Simulation summary

- Bi2Te3 (R-3m): HSE06+D3 magnetic moment 0.00 μB/atom
- RhAu3Cu4 (C2/m): GGA-PBEsol (remark: doubtful: it relaxed to a cell whose proportions differ from the given one's by over 8%) volume per atom 13.7 Å³/atom
- MnFe2(PO4)2·2H2O (P-1): r2SCAN+U E$_{form}$ -1.87 eV per atom
- PtSr$_{2}$Ge (#11): r²SCAN dip position in the reflection spectrum 450 nm, reflectance at the dip 32 %